Simulation summary

* trigonal BaCu$_{2}$Sb$_{2}$Sr (space group P$\bar{3}$m1): r²SCAN+rVV10 states at Fermi level with spin-orbit coupling 0.08 per eV per atom
* monoclinic Ac$_{3}$O$_{10}$Ru$_{2}$ (space group C2/m): r²SCAN states at Fermi level with spin-orbit coupling 0.25 per eV per atom
* orthorhombic BiNb$_{5}$ (space group Cmmm): r²SCAN states at Fermi level with spin-orbit coupling 0.76 per eV per atom
* orthorhombic Ca$_{3}$Cu$_{2}$Ir (space group Pnma): r²SCAN states at Fermi level with spin-orbit coupling 0.63 per eV per atom, cohesive energy with spin-orbit coupling 3.60 eV/atom
* rhombohedral AsBi$_{3}$ (space group R3m): r²SCAN+rVV10 states at Fermi level with spin-orbit coupling 0.09 per eV per atom
* BaRhBiAs (space group P4/nmm): r²SCAN+rVV10 states at Fermi level with spin-orbit coupling 0.76 per eV per atom
* monoclinic NiPd$_{6}$Pt$_{2}$ (space group C2/m): r²SCAN states at Fermi level with spin-orbit coupling 1.24 per eV per atom
* orthorhombic Al$_{2}$CuIr (space group Cmme): r²SCAN states at Fermi level with spin-orbit coupling 0.08 per eV per atom, cohesive energy with spin-orbit coupling 5.07 eV/atom
* orthorhombic Fe$_{2}$Pt$_{3}$Ti (space group Pmmm): r²SCAN states at Fermi level with spin-orbit coupling 0.47 per eV per atom, cohesive energy with spin-orbit coupling 5.47 eV/atom
* V2W5 (space group C2/m): r²SCAN states at Fermi level with spin-orbit coupling 0.41 per eV per atom, cohesive energy with spin-orbit coupling 6.83 eV/atom
* monoclinic Ag$_{2}$AuCa$_{8}$ (space group C2/m): r²SCAN states at Fermi level with spin-orbit coupling 0.71 per eV per atom
* hexagonal As$_{2}$HfZr (space group P$\bar{6}$m2): r²SCAN states at Fermi level with spin-orbit coupling 0.30 per eV per atom
* La2AuP2O (space group C2/m): r²SCAN states at Fermi level with spin-orbit coupling 0.02 per eV per atom
* monoclinic AgEuRaS$_{3}$ (space group C2/m): r²SCAN+rVV10 states at Fermi level with spin-orbit coupling 0.68 per eV per atom
* Cu3Te4 (space group C2/m): r²SCAN states at Fermi level with spin-orbit coupling 0.51 per eV per atom
* orthorhombic Bi$_{2}$HgO$_{8}$Pu (space group Cmmm): r²SCAN states at Fermi level with spin-orbit coupling 0.12 per eV per atom